| crystal | symmetry | case | theory | off-diagonal share of the phonon thermal conductivity at 300 K from r2SCAN Boltzmann transport with one atomic species assigned a different mass [%] | four-phonon contribution to the total scattering rate of heat-carrying phonons at 300 K with one element's mass modified (BTE, r2SCAN) [%] | phonon mean free path at 50% cumulative lattice thermal conductivity at 300 K (BTE, r2SCAN, one element's mass changed) [nm] | κL along a at 300 K (BTE, r2SCAN, one element's mass modified) [W/(m K)] | κL along b at 300 K (r2SCAN, phonon BTE, modified mass for one element) [W/(m K)] | κph ∥ c (300 K, phonon BTE, DFT-r2SCAN, modified mass for one element) [W/(m K)] |
|---|---|---|---|---|---|---|---|---|---|
| SrLu₂S₄ | Pnma | temperature: 300, mass of: S, mass: 79.0 | Boltzmann equation in r2SCAN, with S's mass set to 79 | 7.27 | 7.0 | 22.3 | 1.56 | 3.98 | 1.96 |
| SrLu₃AlSiO₉ | P2₁/c | temperature: 300, mass of: Sr, mass: 152.0 | Boltzmann equation in r2SCAN, with Sr's mass set to 152 | 25.00 | 14.0 | 28.3 | 1.95 | 1.95 | 1.72 |